Computed values

We ran r²SCAN on Er₂Ni₂Sn (space group #127) and found that its shear elastic modulus is 41 GPa and its Young's modulus is 107 GPa.
When Ba₆Pd₂PtAu (space group #146) is calculated with r²SCAN, the elastic stiffness C11 is 34.6 GPa, the elastic stiffness C12 is 17.6 GPa, the elastic stiffness C13 is 16.9 GPa, the elastic stiffness C33 is 35.7 GPa, the elastic stiffness C44 is 11.8 GPa and the elastic stiffness C14 is -0.9 GPa.
When Mn₃Ta₂Se₈ (space group #55) is calculated with r²SCAN, the number of electrons in occupied 3d states per Mn atom is 5.4, the occupied Mn 3d band centre relative to E_F is -2.91 eV, the number of electrons in occupied 5d states per Ta atom is 3.9, the number of electrons in occupied 4p states per Se atom is 4.5 and the occupied Se 4p band centre relative to E_F is -3.11 eV.
We ran r²SCAN on Ni₂PdSe₄ (space group #2) and found that its shear elastic modulus is 30.8 GPa, its Young's modulus is 82.0 GPa, its Poisson's ratio ν is 0.33, its volumetric mass density is 6.98 g/cm^3, its bulk modulus (K) is 77.5 GPa and its A_U is 0.97.
We ran r2SCAN shifted to the HSE06 gap with spin–orbit coupling on BiSeBr (space group #186) and found that its computed absorption onset energy minus bandgap is 0.01 eV, its direct-transition absorption onset at α = 10 × 10⁴ cm⁻¹ is 1.95 eV, its linear absorption coefficient (direct transitions, 589 nm) is 14 per μm and its η_max of an ideal 0.5 μm thick solar cell (direct transitions only) is 30.3 %.
We ran LDA on Ir₄P₄Te₃S (space group #146) and found that its average electron effective mass is 0.58 mₑ.
We ran r²SCAN on Ba6Au5As (space group Immm) and found that its Ba 5d PDOS at E_F (states/eV/Ba atom) is 0.90, its Au 5d PDOS at E_F (states/eV/Au atom) is 0.041, its As 4s PDOS at E_F (states/eV/As atom) is 0.021 and its As 4p PDOS at E_F (states/eV/As atom) is 0.25.
When Ta₆FeAs₂ (space group #189) is calculated with r²SCAN, the volume dependence of the magnetic moment, ∂ln m/∂ln V is 14.7 and the bulk modulus (K) is 216 GPa.
When UO₂Cl (space group #63) is calculated with r2SCAN+rVV10, the separation of the two highest valence bands in the VBM spin channel is 0.06 eV.
When a native oxygen interstitial in Ag₅(PO₄)Se (space group #129) (in the growth regime where the defect forms most readily) is calculated with r2SCAN with HSE06 band edges (remark: further charges may be stable), the formation energy at the VBM for charge state 0 is 1.60 eV, the formation energy at the VBM for charge state -1 is 3.07 eV and the formation energy at the VBM for charge state -2 is 4.40 eV.
We ran r²SCAN on In₃AlF₆ (space group #225) and found that its number of electrons in occupied 5s states per In atom is 1.8, its occupied In 5s band centre relative to the VBM is -2.02 eV, its number of electrons in occupied 5p states per In atom is 0.5, its occupied In 5p band centre relative to the VBM is -4.36 eV, its number of electrons in occupied 3p states per Al atom is 0.5 and its occupied Al 3p band centre relative to the VBM is -5.60 eV.
We ran r²SCAN on Ca₂SnS₃ (space group #71) (remark: has imaginary modes) and found that its most negative vibrational frequency of the lattice is -88 1/cm, its ω_max is 320 1/cm and its highest LO phonon frequency at Γ is 320 1/cm.